Simulation summary

r2SCAN+rVV10 predicts that tetragonal K₃NiO₂ (space group No. 136) has a magnetic moment of 1.00 μB/formula unit.

hybrid DFT (HSE06) predicts that HfTa2SiB2O12 (space group I41md) has a net moment per formula unit of 0.00 μB.

DFT-PBE gives orthorhombic Nb₂Cd (space group No. 69) a magnetic moment of 0.00 μB/formula unit.

r2SCAN+U+rVV10 gives CoO2 (space group C2/m) a net magnetic moment of 0.00 μB per formula unit.

DFT (r2SCAN) gives triclinic Cu₂C₃S₃ (space group No. 2) a total spin moment per formula unit of 0.00 μB.

DFT (r2SCAN) predicts that Rb2Ir2PtGe3 (space group Cmcm) has a net magnetic moment per f.u. of 0.00 Bohr magnetons.

r2SCAN+rVV10 gives hexagonal VS (space group No. 194) a total magnetic moment of 0.00 μB per formula unit.

r2SCANh predicts that cubic NbNSe (space group No. 198) has a net moment of 0.00 μB/formula unit.

RPBE gives cubic Co₃InN (space group No. 221) a total magnetic moment of 3.00 μB per formula unit.

DFT-PBEsol gives Fe3CoPtNi5 (space group Pm) (remark: another spin order may be lower) a total magnetic moment of 13.19 μB/formula unit.

DFT (r2SCAN) predicts that rhombohedral Ra₂TiO₃(TeO₃) (space group No. 160) has a net magnetic moment per f.u. of 0.00 Bohr magnetons.

PBE+rVV10L gives rhombohedral Fe₈SnGeSi₆ (space group No. 146) (remark: another spin order may be lower) a total spin moment of 8.12 μB per formula unit.